According to DFT-r2SCAN, a neutral missing S atom (site 5 of 5) in Ti<sub>3</sub>S<sub>5</sub>Te [P3m1] (36-site supercell) has an average DOS within approximately ±0.4 eV of the Fermi level of 0.504 states/eV per atom. At the HSE06 with spin–orbit coupling level, free carriers (electrons) in SnCu<sub>2</sub>Se<sub>2</sub>S [Cmc2<sub>1</sub>] shows a Seebeck coefficient (1e+18 cm⁻³ doping, 900 K) of -216 μV/K, a Seebeck coefficient (1e+19 cm⁻³ doping, 900 K) of -193 μV/K and a Seebeck coefficient (1e+20 cm⁻³ doping, 900 K) of -124 μV/K. According to DFT-r2SCAN, Ir<sub>3</sub>MnTi<sub>4</sub> [I4/mmm] has a bare conduction-electron plasma energy E<sub>p</sub> of 3.80 eV, a lowest bare plasma energy over all polarisations of 3.48 eV, a lowest-energy plasmon of 13.46 eV, a solar absorptance α<sub>s</sub> (opaque) of 42 %, a daylight transmittance of a 10 nm film of 11 % and a spectral extent of optical hyperbolicity of 0.00 eV. According to r2SCAN with HSE06 band edges, an O self-interstitial in zinc gallate [Imma] (at the defect's most favorable μ limit) (remark: further charges may be stable) has a defect formation energy at mid-gap of 3.65 eV. When MgCrO4 (phase not stated) is measured, the formation enthalpy is -1342.8 kJ/mol (298 K). According to DFT-HSE06, MgCrO4 [Cmcm] has a formation energy of -1.95 eV atom⁻¹. According to DFT-r2SCAN, AcGa [Cmcm] has a DOS at the Fermi level of 0.53 per eV per atom. At the r2SCAN+rVV10 level, amorphous Ge16Se75Te9 (remark: a learned potential made the glass; this method failed its lab check; its conductivities tend to be low) shows an AF thermal conductivity at 100 K of 0.121 W/mK, an AF thermal conductivity at 150 K of 0.127 W/mK, an AF thermal conductivity at 200 K of 0.130 W/mK, an AF thermal conductivity at 250 K of 0.131 W/mK, an AF thermal conductivity at 400 K of 0.133 W/mK and an AF thermal conductivity at 500 K of 0.133 W/mK. At the DFT-r2SCAN level, yttrium palladium borocarbide [I4/mmm] shows a stiffness coefficient c<sub>11</sub> of 258 GPa, a stiffness coefficient c<sub>12</sub> of 155 GPa, a stiffness coefficient c<sub>13</sub> of 135 GPa, a stiffness coefficient c<sub>33</sub> of 283 GPa, a stiffness coefficient c<sub>44</sub> of 50.3 GPa and a stiffness coefficient c<sub>66</sub> of 123 GPa. According to r2SCAN+rVV10, TaV3Te8 [P-6m2] has a principal component of the electric field gradient at the tantalum site of -19.0 ×10²¹ V/m², a quadrupole asymmetry parameter for tantalum of 0.00, a magnitude of e²qQ/h at the Ta site of 1458 MHz and a highest nuclear quadrupole resonance frequency of tantalum of 313 MHz. At the DFT-r2SCAN level, Zr3Cu4Zn4 [Immm] shows a bulk resistivity times mean free path along the axis where the product is largest of 34.5 ×10⁻¹⁶ Ω m². According to DFT-r2SCAN, SnRuFeTi [F-43m] (temperature: 300 K) has an upper cut-off frequency enclosing 50% of the integrated spectral thermal conductivity κ(ω) of 92 cm^-1 and an upper cut-off frequency enclosing 90% of the integrated spectral thermal conductivity κ(ω) of 217 cm^-1. At the DFT-r2SCAN level, Y<sub>4</sub>PSeS<sub>2</sub> [P2/m] shows a number of 4d electrons per yttrium atom in filled states of 2.1, a number of 3p electrons per phosphorus atom in filled states of 3.9, an occupied P 3p band centre relative to E<sub>F</sub> of -3.57 eV, a number of 4p electrons per selenium atom in filled states of 4.6, an occupied Se 4p band centre relative to E<sub>F</sub> of -5.04 eV and a number of 3p electrons per sulfur atom in filled states of 4.7. According to DFT-HSE06, Fe on Zn's site in ZnSiSb2 [I-42d] has a charge-state transition level (1−/0) referenced to the VBM of 0.80 eV and a charge-state transition level (1−/0) under the CBM of 0.37 eV. At the DFT-r2SCAN level, Na on the Mg site complexed with Ga on the Mg site in rock salt magnesia shows a metastable charge-state transition level (1−/0) referenced to the VBM of 5.46 eV and a metastable charge-state transition level (2−/1−) referenced to the VBM of 5.11 eV. According to DFT-r2SCAN, AlFeHf [Amm2] has a modulus of rigidity (G) of 88 GPa and a modulus of elasticity in tension of 216 GPa. At the r2SCAN+rVV10 level, Rb2Hg3Te4 [Pbcn] shows a volume per atom of 35.6 Å^3/atom. At the r2SCAN+U level, LaMgFeSnO6 [Pc] shows a mean atoms-in-molecules (AIM) basin volume for Mg of 5.4 Å³, a mean atoms-in-molecules (AIM) basin volume for La of 17.1 Å³, a mean atoms-in-molecules (AIM) basin volume for Fe of 7.6 Å³, a mean atoms-in-molecules (AIM) basin volume for Sn of 9.7 Å³ and a mean atoms-in-molecules (AIM) basin volume for O of 13.1 Å³. According to HSE06 with spin–orbit coupling, holes in HgMgSeS [R3m] has a maximum PF/τ at 300 K of 5.3 ×10¹⁰ W/(m K² s), a maximum PF/τ at 600 K of 17 ×10¹⁰ W/(m K² s) and a maximum PF/τ at 900 K of 32 ×10¹⁰ W/(m K² s). At the DFT-r2SCAN level, HgIn8 [I4/mmm] shows a mean atoms-in-molecules (AIM) basin volume for Hg of 27.3 Å³ and a mean atoms-in-molecules (AIM) basin volume for In of 25.7 Å³. At the DFT-HSE06 level, AlNiRuNb [I-4m2] (under an applied pressure of 2 GPa) shows a lowest Γ-point phonon frequency excluding acoustic modes (imaginary reported as negative) of 159.7 cm^-1. According to DFT-r2SCAN, the La<sub>2</sub>Sb (0 0 1) surface [Pnma] (t<sub>film</sub> = 15.7 Å) has an E<sub>surf</sub> of 0.84 J/m2. According to r2SCAN+rVV10 with HSE06 band edges, the cubic Laves phase HfMo<sub>2</sub>(111)/cubic InSb(111)A interface (remark: this method failed a lab check: a barrier's change between two metals on one substrate) has a Schottky barrier height for electrons of -0.02 eV. At the DFT-r2SCAN level, Sn<sub>3</sub>GaZn<sub>4</sub>Ba<sub>2</sub> [P-4m2] shows a calculated E<sub>g</sub> (with SOC) of 0.00 eV. At the DFT-r2SCAN level, CrNi6Ir [I4/mmm] shows a lightness in the CIE L*a*b* color space of 86, a CIE a* of 1, a CIE 1976 b* coordinate of -1 and a CIE 1976 a,b chroma of 1. According to r2SCAN+U+rVV10, Ti<sub>3</sub>SeBr<sub>4</sub>Cl<sub>3</sub> [P3] has an effective DOS N<sub>v</sub> (T = 300 K) of 4e+20 cm⁻³, a VB1–VB2 splitting in the spin channel of the VBM of 0.01 eV and a splitting between the highest spin-up and highest spin-down valence states of 1.08 eV. According to DFT-r2SCAN, copper aluminium diselenide [R3m] has a vibrational free energy at 50 K of 32 meV per atom, a vibrational free energy at 100 K of 27 meV per atom, a vibrational free energy at 298 K of -25 meV per atom, a vibrational free energy at 600 K of -164 meV per atom and a vibrational free energy at 1000 K of -408 meV per atom. At the PET-OMat-S (machine-learned potential) level, Y on the La site in ZnLa<sub>2</sub>BaS<sub>5</sub> [I4/mcm] (1 in every 8 substituted) shows a substitutional energy of 0.54 eV. At the DFT-r2SCAN level, LaSbS<sub>2</sub>F<sub>2</sub> [Pmn2<sub>1</sub>] shows a lowest Γ-point phonon frequency excluding acoustic modes (imaginary reported as negative) of -81.91 cm^-1, an average high-frequency dielectric constant of 5.692 and a polarization-averaged long-wavelength refractive index of 2.386. At the DFT-r2SCAN level, AgP3Se6 [C2] (remark: signs depend on the cell's orientation) shows a frequency-doubling coefficient d<sub>22</sub> of 113 pm/V, a frequency-doubling coefficient d<sub>16</sub> of 36.9 pm/V, a frequency-doubling coefficient d<sub>14</sub> of 18.5 pm/V and a frequency-doubling coefficient d<sub>23</sub> of -13.1 pm/V. At the DFT-r2SCAN level, InNb<sub>8</sub> [I4/mmm] shows a superconducting critical temperature T<sub>c</sub> at μ* = 0.10 of 11 K and a superconducting critical temperature T<sub>c</sub> at μ* = 0.16 of 7.4 K. According to r2SCAN+D3, FeB-type YPt [Pnma] has a cell parameter a of 7.013 Å, a length of lattice vector b of 4.480 Å and a lattice parameter c of 5.524 Å. At the MACE-MPA-0 (machine-learned potential) level, SnCu<sub>2</sub>Sb [R-3m] shows a lowest Γ-point phonon frequency excluding acoustic modes (imaginary reported as negative) of 75.34 cm^-1.